Calculations on CdEuHgLu (I-4m2) with PBE (remark: another spin order may be lower) yield a net moment of 7.04 μB/formula unit.
With r2SCAN, we obtain for O16ReSi7 (P1) (remark: the magnetic order is undecided) a net moment of 1.00 μB/formula unit.
With r2SCAN, we obtain for CoGaNb4 (Cmmm) a net moment of 0.00 μB/formula unit.
With r2SCAN, we obtain for MnTe2 (Pa-3) (remark: other calculations of this phase find no net moment) a net moment of 4.97 μB/formula unit.
With HSEsol, we obtain for LaPa7O19 (R3m) a net moment of 0.00 μB/formula unit.
With r2SCAN, we obtain for Zn5SCl4 (I41/a) a net moment of 0.00 μB/formula unit.
Calculations on Ag4CdSi2Te7 (C2) with r2SCAN yield a net moment of 0.00 μB/formula unit.
With r2SCAN, we obtain for Co5Ge (R32) a net moment of 8.24 μB/formula unit.
With r2SCAN, we obtain for N3SiTi4 (P6_3/mmc) a net moment of 0.00 μB/formula unit.
With PBE, we obtain for C2CaNi (P4_1) a net moment of 0.00 μB/formula unit.
Calculations on CrHfN3Ti (I4mm) with PBEsol (remark: another spin order may be lower) yield a net moment of 2.10 μB/formula unit.
With PBEsol, we obtain for MnPd3Zn4 (P4/mmm) (remark: other calculations of this phase find no net moment) a net moment of 2.83 μB/formula unit.
With PBEsol, we obtain for ZrTiAl6 (P4/mmm) a net moment of 0.00 μB/formula unit.
With HSE06, we obtain for NbO4Tl3 (Imm2) a net moment of 0.00 μB/formula unit.
With r²SCAN+U, we obtain for CaCu2O3 (Cmmm) a net moment of 0.00 μB/formula unit.
Calculations on As2Ba2Cu5Ge2Mn2 (I4/mmm) with r2SCAN yield a net moment of 0.00 μB/formula unit.
With r²SCAN+rVV10, we obtain for LiMoP2 (R-3m) a net moment of 0.00 μB/formula unit.
Calculations on Bi2MnF12 (P1) with r²SCAN+U yield a net moment of 3.0 μB/formula unit.
Calculations on AlCr3Li4O8 (P2/m) with r²SCAN+U yield a net moment of 0.00 μB/formula unit.
Calculations on CaO3Zn2 (R-3m) with r2SCAN yield a net moment of 0.00 μB/formula unit.
With r²SCAN+rVV10, we obtain for Be2Ni3Si (P-3m1) a net moment of 0.00 μB/formula unit.
With r²SCAN+D4, we obtain for TbBiSe3 (R3m) (remark: 4f moments left out) a net moment of 0.00 μB/formula unit.
Calculations on C2V3 (R-3c) with r2SCAN yield a net moment of 0.00 μB/formula unit.
Calculations on AlCuHf (Imma) with r2SCAN yield a net moment of 0.9 μB/formula unit.